Calculated properties

| crystal | space group | theory | result |
|---|---|---|---|
| bismuth-IV | - | GGA-PBEsol | unit cell volume 493.6 Å³; number of atoms in the cell 16 |
| Mo2Rh | P21/m | r²SCAN | unit cell volume (Z = 2) 89.76 Å³ |
| pyrite-type SnO2 | Pa-3 | GGA-PBE | unit cell volume 137.2 Å³; number of formula units Z 4 |
| Tl2Se (thallium(I) selenide) | P-3m1 | HSE06 | unit cell volume 104.7 Å³; number of formula units Z 1 |
| Rb2MgClBr3 | Immm | PET-OMAD-S (machine-learned potential) | unit cell volume (14 atoms) 444.4 Å³ |
| Al3InNPAs2 | Amm2 | r²SCAN | unit cell volume (Z = 2) 315.8 Å³; volume per atom 19.74 Å³ |
| Sr3MoN4 | Pmn21 | r²SCAN | unit cell volume (Z = 2) 308.3 Å³; volume per atom 19.27 Å³ |
| LaTa3O6 | P6322 | r²SCAN | unit cell volume (Z = 2) 271.2 Å³ |
| Mo3NiB3 | Cmcm | GGA-PBE | unit cell volume 289.8 Å³; number of atoms in the cell 28 |
| InGaAl2O6 | R3 | GGA-PBEsol | unit cell volume (hexagonal axes) 291.3 Å³; number of atoms in the cell 30; volume per atom 9.711 Å³ |
| SrInCuS2Se | Cmcm | PET-OMat-S (machine-learned potential) | unit cell volume 541.2 Å³; number of formula units Z 4 |
| fcc copper | - | AM05 | unit cell volume 44.76 Å³; number of atoms in the cell 4 |
| NbSe2 (niobium diselenide) | P63/mmc | r2SCAN+rVV10 | unit cell volume 132.9 Å³; number of formula units Z 2 |
| Zr3MoRu2Si3 | Amm2 | GGA-PBEsol | unit cell volume 284.4 Å³; number of formula units Z 2 |
| PtCuAl2 | P21 | SevenNet-0 (machine-learned potential) | unit cell volume 114.8 Å³; number of atoms in the cell 8; volume per atom 14.35 Å³ |
| YGa2 | Cmcm | r²SCAN | unit cell volume 256.8 Å³; number of formula units Z 4 |
| Ba4Sb2O9 | P63/mmc | r²SCAN | unit cell volume (30 atoms) 529.5 Å³; volume per atom 17.65 Å³ |
| AuSnPSe3 | P-1 | r2SCAN+rVV10 | unit cell volume 320.6 Å³; number of atoms in the cell 12 |
| K3SmAs2S8 | C2/c | r2SCAN+rVV10 | unit cell volume (Z = 4) 1510 Å³; volume per atom 26.97 Å³ |
| Pb3SnTe4 | P4/mmm | r²SCAN | unit cell volume (8 atoms) 274.2 Å³ |
| Sn2WO7 | P21 | r2SCAN+rVV10 | unit cell volume 471.6 Å³; number of atoms in the cell 40; volume per atom 11.79 Å³ |
| TiNbCu4 | F-43m | MACE-MPA-0 (machine-learned potential) | unit cell volume 334.3 Å³; number of formula units Z 4 |
| Pb2CdS3 | P-3m1 | LDA | unit cell volume (Z = 1) 136.7 Å³ |
| B1 indium nitride | - | GGA-PBEsol | unit cell volume (Z = 4) 99.92 Å³; volume per atom 12.49 Å³ |
| LiNbIrAl | F-43m | optB86b-vdW | unit cell volume 233.0 Å³; number of atoms in the cell 16 |
| Nb3P4 | P63/mmc | r2SCAN+rVV10 | unit cell volume 231.6 Å³; number of formula units Z 2 |
| LiI (lithium iodide) | P63mc | r2SCAN+D3(BJ) | unit cell volume (4 atoms) 127.9 Å³ |
| Zn4InGaO7 | P63/mmc | MACE-MPA-0 (machine-learned potential) | unit cell volume 321.1 Å³; number of atoms in the cell 26; volume per atom 12.35 Å³ |
| Ca2Ta2O7 (calcium pyrotantalate) | Fd-3m | LAK | unit cell volume (88 atoms) 1158 Å³ |
| LiIn5Se8 | P-42m | r2SCAN+rVV10 | unit cell volume (Z = 1) 392.1 Å³ |
| Sr2ZnSeO6 | Fm-3m | MACE-MPA-0 (machine-learned potential) | unit cell volume 487.8 Å³; number of formula units Z 4 |
| CdLaAg2 | R-3m | LDA | unit cell volume (hexagonal axes, Z = 3) 264.6 Å³ |